Calculated properties

crystal & theory & result \\
\hline
P21/m TiS3(001) on Fm-3m CaF2(111), fit 2 & r2SCAN+rVV10 & work of separation 0.313 J m⁻²; closest atomic contact across the interface 3.11 Å; interface dipole -0.0124 eV \\
two-layer Li$_{2}$Pt(OH)$_{6}$ slab & r2SCAN+rVV10 & work of separation 0.772 J m⁻²; tangential stiffness 194.1 GPa/nm; interlayer distance between facing atomic planes 0.799 Å \\